DFT results

[r2SCAN] Cd₂H₈PdPt (space group #12): cell volume (Z = 2) = 239.6 Å³
[PET-MAD-S 1.6 (machine-learned potential)] AsBiCu₅P₂Zn (space group #38): cell volume (20 atoms) = 321.9 Å³
[r2SCAN] O₁₂RaSn₄Sr₃ (space group #38): cell volume (Z = 2) = 544.8 Å³
[SevenNet-0 (machine-learned potential)] AgAuCl₅ (space group #12) (remark: doubtful: it relaxed to a cell whose proportions differ from the given one's by over 8%): cell volume = 442.2 Å³, number of formula units Z = 2, volume per atom = 31.59 Å³
[PBEsol] Mn2Fe2Al7 (space group C2/m): cell volume (22 atoms) = 288.4 Å³, volume per atom = 13.11 Å³
[PBEsol] AsGa₂P (space group #8): cell volume = 511.8 Å³, number of atoms in the cell = 24
[PBE] CaHfO₆PbZr (space group #216): cell volume = 570.0 Å³, number of atoms in the cell = 40
[r2SCAN] CaHfO3 (space group R3c): cell volume (hexagonal axes) = 390.3 Å³, number of formula units Z = 6